Simulation summary

* Si-C-H glass (15 at.% C and 8 at.% H, balance Si, ρ = 2.190 g/cm³): r2SCAN+rVV10 (remark: a learned potential made the glass) elastic modulus 110.517 GPa, average bond length 2.240 Å, ΔE$_{form}$ 0.274 eV/atom, pressure -4.064 GPa
* B$_{0.55}$C$_{0.45}$ glass (ρ = 2.836 g/cm³): r2SCAN+rVV10 (remark: a learned potential made the glass) elastic modulus 457 GPa, average CN 4.65, average bond length 1.649 Å, ΔE$_{form}$ 0.398 eV/atom, pressure 14 GPa
* Si$_{0.76}$C$_{0.11}$N$_{0.05}$O$_{0.08}$ glass (ρ = 2.199 g/cm³): r2SCAN+rVV10 (remark: a learned potential made the glass) elastic modulus 105 GPa, average bond length 2.179 Å, ΔE$_{form}$ -0.124 eV/atom, pressure -4.9 GPa